First-principles data

triclinic CrP4O12 in P-1 / r2SCAN+U / mean on site force constant (Cr): 422 N/m / mean on site force constant (P): 949 N/m / mean on site force constant (O): 380 N/m
SnGeSe2 in Pmn21 / r2SCAN+rVV10 / mean on site force constant (Sn): 77 N/m / mean on site force constant (Ge): 82 N/m / mean on site force constant (Se): 90 N/m